Task: estimate the r²SCAN result for Y2ScS3 [P-3m1].
Answer: volume of the conventional unit cell 119.7 Å³ and number of atoms in the cell 6

Q: What does r²SCAN give for β-antimony dioxide [C2/c, No. 15]?
A: The volume of the conventional unit cell is 307.8 Å³, the number of atoms in the cell is 24 and the volume per atom is 12.83 Å³.

Task: estimate the r²SCAN result for Sn3GaPt4Ba2 [P-4m2, No. 115].
Answer: unit cell volume 235.9 Å³ and number of formula units Z 1

Task: estimate the rev-vdW-DF2 result for WZ indium monophosphide.
Answer: unit cell volume (4 atoms) 104.0 Å³ and volume per atom 26.01 Å³

Task: estimate the r²SCAN result for SrNb2O4 [Pbcm].
Answer: cell volume V 376.6 Å³, number of atoms in the cell 28 and volume per atom 13.45 Å³

Task: estimate the r²SCAN result for bismuth sesquioxide [P-3m1, No. 164].
Answer: volume of the conventional unit cell 121.8 Å³ and number of atoms in the cell 5

Task: estimate the GGA-PBE result for C1b MnNiSb.
Answer: volume of the unit cell 206.4 Å³ and number of atoms in the cell 12

Q: What does GGA-PBE give for Cu3Au-type Rh3Hf?
A: The conventional cell volume (4 atoms) is 61.43 Å³.

Q: What does WC give for spinel Sn3N4 [Fd-3m]?
A: The unit-cell volume is 748.9 Å³, the number of atoms in the cell is 56 and the volume per atom is 13.37 Å³.

Q: What does r²SCAN+rVV10 give for PaTeI2 [Cm]?
A: The unit cell volume (Z = 2) is 312.7 Å³.

Task: estimate the r²SCAN result for Pd2PaLiAs2 [P-3m1, No. 164].
Answer: cell volume (Z = 1) 103.5 Å³

Task: estimate the r²SCAN result for In2MgPd3 [P-3m1, No. 164].
Answer: cell volume V 101.6 Å³ and number of atoms in the cell 6

Q: What does optB88-vdW give for Sc4Au3Zn [P4/mmm]?
A: The unit cell volume is 151.6 Å³ and the number of formula units Z is 1.

Task: estimate the LDA result for SnSi3O8 [Immm, No. 71].
Answer: unit-cell volume 209.2 Å³ and number of formula units Z 2

Q: What does r²SCAN give for SnHf3 [Cmcm, No. 63]?
A: The cell volume (Z = 4) is 341.9 Å³.

Q: What does r²SCAN give for YCrOTe2 [C2/m]?
A: The cell volume V (Z = 4) is 432.2 Å³ and the volume per atom is 21.61 Å³.

Task: estimate the optPBE-vdW result for Sn2Ni [Fm-3m, No. 225].
Answer: cell volume V 254.4 Å³ and number of atoms in the cell 12

Q: What does rigid-ion Morse (force field) give for MgSnSi2O7 [C2]?
A: The cell volume is 253.9 Å³ and the number of formula units Z is 2.

Q: What does EAM (force field) give for Pt2TaMg [Pmm2, No. 25] (remark: doubtful)?
A: The volume of the conventional unit cell is 69.13 Å³, the number of formula units Z is 1 and the volume per atom is 17.28 Å³.

Q: What does r²SCAN give for Pt4KBAs2 [P4/mmm, No. 123]?
A: The cell volume is 150.1 Å³ and the number of formula units Z is 1.

Task: estimate the PET-OMat-S (machine-learned potential) result for WMoSb3 [Cm, No. 8].
Answer: cell volume V (20 atoms) 431.3 Å³

Task: estimate the rMS-RPBEl result for Al3WTa2 [R-3m, No. 166].
Answer: cell volume (hexagonal axes) 289.4 Å³ and number of formula units Z 3

Task: estimate the r²SCAN result for Ti2PbBaO6 [Pmm2, No. 25].
Answer: cell volume (Z = 1) 127.8 Å³ and volume per atom 12.78 Å³

Q: What does r²SCAN give for K2Ag3BH4 [P3m1]?
A: The unit cell volume (Z = 1) is 189.1 Å³.